DFT results

Task: estimate the r2SCAN result for Be13Hf (space group Fm-3c, #226).
Answer: density of electronic states at εF 0.18 per eV per atom

Q: What does r2SCAN give for HfN4Ti3 (space group Cmmm, #65)?
A: The density of electronic states at εF is 0.41 per eV per atom.

Q: What does r2SCAN give for As2PtZr6 (space group P-62m, #189)?
A: The density of electronic states at εF is 0.63 per eV per atom.

Q: What does r2SCAN give for Cu3Pd2Pt3 (space group C2/m, #12)?
A: The density of electronic states at εF is 0.82 per eV per atom.

Task: estimate the r2SCAN result for CoCu2Pt4 (space group Cmmm, #65).
Answer: density of electronic states at εF 0.69 per eV per atom

Task: estimate the r2SCAN result for AuBaIn4 (space group Cmcm, #63).
Answer: density of electronic states at εF 0.29 per eV per atom

Task: estimate the r2SCAN result for Ge4Y2Zn3 (space group Cmce, #64).
Answer: density of electronic states at εF 0.31 per eV per atom

Q: What does r2SCAN give for TaNb6Zn (space group Amm2)?
A: The density of electronic states at εF is 1.06 per eV per atom.

Q: What does r²SCAN+rVV10 give for 1T-CNb2S2?
A: The density of electronic states at εF is 0.29 per eV per atom.

Q: What does r2SCAN give for Hf4NbScSi4 (space group P4/m, #83)?
A: The density of electronic states at εF is 0.62 per eV per atom.

Task: estimate the r2SCAN result for Sc2ZrZn5 (space group I4/mmm).
Answer: density of electronic states at εF 0.51 per eV per atom

Task: estimate the r2SCAN result for Al12CoMn (space group Amm2, #38).
Answer: density of electronic states at εF 0.26 per eV per atom

Task: estimate the r2SCAN result for Al2Ge3Sr3 (space group Cmcm, #63).
Answer: density of electronic states at εF 0.090 per eV per atom

Q: What does r2SCAN give for AgMg5Zn2 (space group I4/mcm, #140)?
A: The density of electronic states at εF is 0.26 per eV per atom.

Q: What does r2SCAN give for Al7Cu5La (space group Imm2, #44)?
A: The density of electronic states at εF is 0.25 per eV per atom.

Q: What does r2SCAN give for Mg6IrPd2 (space group P-3m1)?
A: The density of electronic states at εF is 0.33 per eV per atom.

Q: What does r²SCAN+rVV10 give for EuF12Sb2 (space group C2, #5)?
A: The density of electronic states at εF is 0.18 per eV per atom.

Q: What does r²SCAN+U give for CaFe4O12Sr3 (space group Amm2, #38)?
A: The density of electronic states at εF is 0.12 per eV per atom.

Q: What does r2SCAN give for Fe2Hf3Rh (space group P4/mmm, #123)?
A: The density of electronic states at εF is 0.45 per eV per atom.

Q: What does r2SCAN give for Rh3V (space group Pmmn, #59)?
A: The density of electronic states at εF is 0.85 per eV per atom.

Q: What does r2SCAN give for FePdSc2 (space group P4/mmm, #123)?
A: The density of electronic states at εF is 0.90 per eV per atom.

Task: estimate the r2SCAN result for MgNY2 (space group P6_3/mmc, #194).
Answer: density of electronic states at εF 0.40 per eV per atom

Q: What does r2SCAN give for Au2AlBi (space group R-3m)?
A: The density of electronic states at εF is 0.36 per eV per atom.

Task: estimate the r2SCAN result for CrNb6Ru5 (space group Cmmm, #65).
Answer: density of electronic states at εF 1.02 per eV per atom